| Compound | Symmetry | System | Method | Remark | Energy of the lowest plasmon for the best-conducting or the mean polarisation [eV] |
|---|---|---|---|---|---|
| calcium thallium nitride Ca₂Tl₂N | P3̄m1 | wavelength: 633, thickness: 10 | r2SCAN+rVV10, for the best-conducting or the mean polarisation | - | 10.93 |
| UFe₂SiC | Cmcm | wavelength: 450, thickness: 10 | PBEsol, for the best-conducting or the mean polarisation | - | 17.69 |
| LiMgGa2 | I4/mmm | wavelength: 207, thickness: 10 | r2SCAN, for the best-conducting or the mean polarisation | - | 13.32 |
| sodium nickel arsenide NaNiAs | P4/nmm | wavelength: 633, thickness: 10 | PBEsol, for the best-conducting or the mean polarisation | - | 16.05 |
| CaCuSi | P63/mmc | - | r2SCAN+rVV10, for the best-conducting or the mean polarisation | - | 3.40 |
| YCuGe2 | Cmcm | wavelength: 633, thickness: 10 | r2SCAN, for the best-conducting or the mean polarisation | - | 15.60 |
| tantalum niobium oxide TaNb₂O₃ | P4/mmm | wavelength: 633, thickness: 10 | r2SCAN, for the best-conducting or the mean polarisation | - | 13.20 |
| InSb3Te2 | P-3m1 | - | r2SCAN+rVV10, for the best-conducting or the mean polarisation | above a zero of ε1 at 0.20 eV that is too damped to count | 15.80 |
| Li₂ZnGa₃ intermetallic | R3̄m | - | r2SCAN, for the best-conducting or the mean polarisation | - | 13.09 |
| platinum bismuth telluride Pt₃Bi₄Te₂ | P31m | - | r2SCAN, for the best-conducting or the mean polarisation | - | 17.66 |
| Ba₄PtHg₃ intermetallic | P4/mmm | - | r2SCAN+rVV10, for the best-conducting or the mean polarisation | - | 7.08 |
| BaBiPo₂Te | P2₁/m | wavelength: 633, thickness: 10 | r2SCAN, for the best-conducting or the mean polarisation | above a zero of ε1 at 3.78 eV that is too damped to count | 12.48 |
| Ta₂BS₂ | P3̄m1 | wavelength: 633, thickness: 10 | r2SCAN, for the best-conducting or the mean polarisation | - | 21.94 |
| LiMg2Pt2P2 | P-4m2 | - | r2SCAN, for the best-conducting or the mean polarisation | above a zero of ε1 at 1.30 eV that is too damped to count | 18.61 |
| CaGaSn intermetallic | Pnma | - | r2SCAN, for the best-conducting or the mean polarisation | above a zero of ε1 at 0.72 eV that is too damped to count | 12.86 |
| Pd3CuAl6 | P-3m1 | - | r2SCAN, for the best-conducting or the mean polarisation | - | 16.62 |